Calculated properties

Ho2O2(SO4) (holmium oxysulfate) [C2/c]
functional: DFT (r2SCAN)
Ho 5d orbital occupancy per atom: 1.2
centroid of the occupied Ho 5d PDOS (E_VBM = 0): -2.39 eV
S 3p orbital occupancy per atom: 1.2
centroid of the occupied S 3p PDOS (E_VBM = 0): -7.05 eV
O 2p orbital occupancy per atom: 4.9
centroid of the occupied O 2p PDOS (E_VBM = 0): -2.77 eV

La4RuIn2 [P2_1/m]
functional: DFT (r2SCAN)
La 5d orbital occupancy per atom: 2.1
mean energy of the filled lanthanum 5d states measured from the Fermi level: -1.60 eV
La 4f orbital occupancy per atom: 0.2
mean energy of the filled lanthanum 4f states measured from the Fermi level: -1.40 eV
Ru 4d orbital occupancy per atom: 7.3
mean energy of the filled ruthenium 4d states measured from the Fermi level: -2.22 eV

MoMnGaC [P6_3mc]
functional: DFT (r2SCAN)
Mo 4d orbital occupancy per atom: 5.2
mean energy of the filled molybdenum 4d states measured from the Fermi level: -3.66 eV
Mn 3d orbital occupancy per atom: 5.6
mean energy of the filled manganese 3d states measured from the Fermi level: -3.05 eV
Ga 4s orbital occupancy per atom: 1.1
mean energy of the filled gallium 4s states measured from the Fermi level: -7.02 eV

Tl2ThI4Cl2 [C2/m]
functional: r²SCAN+rVV10
I 5p orbital occupancy per atom: 5.2
centroid of the occupied I 5p PDOS (E_VBM = 0): -1.07 eV
Cl 3p orbital occupancy per atom: 5.3
centroid of the occupied Cl 3p PDOS (E_VBM = 0): -2.27 eV

Y2Zr3Ir2 [C2/m]
functional: DFT (r2SCAN)
Y 4d orbital occupancy per atom: 2.0
mean energy of the filled yttrium 4d states measured from the Fermi level: -1.69 eV
Zr 4d orbital occupancy per atom: 3.0
mean energy of the filled zirconium 4d states measured from the Fermi level: -2.14 eV
Ir 5d orbital occupancy per atom: 8.0
mean energy of the filled iridium 5d states measured from the Fermi level: -3.27 eV

EuHI [P4/nmm]
functional: r²SCAN+rVV10
Eu 5d orbital occupancy per atom: 1.4
Eu 4f orbital occupancy per atom: 7.0
centroid of the occupied Eu 4f PDOS (E_VBM = 0): -0.14 eV
H 1s orbital occupancy per atom: 1.2
centroid of the occupied H 1s PDOS (E_VBM = 0): -4.20 eV
I 5p orbital occupancy per atom: 5.2

Y4SiSbSe2 [P2/m]
functional: r²SCAN+rVV10
Sb 5p orbital occupancy per atom: 3.9
mean energy of the filled antimony 5p states measured from the Fermi level: -2.83 eV
Se 4p orbital occupancy per atom: 4.7
mean energy of the filled selenium 4p states measured from the Fermi level: -4.65 eV

La2Zn4Ga3Sn [P-4m2]
functional: DFT (r2SCAN)
Sn 5p orbital occupancy per atom: 3.1
mean energy of the filled tin 5p states measured from the Fermi level: -3.40 eV

La2Pt4AuGe3 [P-4m2]
functional: DFT (r2SCAN)
Au 5d orbital occupancy per atom: 9.6
mean energy of the filled gold 5d states measured from the Fermi level: -4.76 eV
Ge 4s orbital occupancy per atom: 1.4
mean energy of the filled germanium 4s states measured from the Fermi level: -9.16 eV
Ge 4p orbital occupancy per atom: 2.8
mean energy of the filled germanium 4p states measured from the Fermi level: -3.77 eV

Ag2TaNbO6 [P4/mmm]
functional: DFT (r2SCAN)
O 2p orbital occupancy per atom: 4.9
centroid of the occupied O 2p PDOS (E_VBM = 0): -2.78 eV

La4AlGe [F-43m]
functional: DFT (r2SCAN)
Ge 4s orbital occupancy per atom: 1.3
mean energy of the filled germanium 4s states measured from the Fermi level: -7.94 eV
Ge 4p orbital occupancy per atom: 2.9
mean energy of the filled germanium 4p states measured from the Fermi level: -1.84 eV

PdCu6Zn2 [Immm]
functional: DFT (r2SCAN)
Pd 4d orbital occupancy per atom: 9.5
mean energy of the filled palladium 4d states measured from the Fermi level: -3.17 eV
Cu 3d orbital occupancy per atom: 9.8
mean energy of the filled copper 3d states measured from the Fermi level: -3.07 eV
Zn 3d orbital occupancy per atom: 10
mean energy of the filled zinc 3d states measured from the Fermi level: -7.76 eV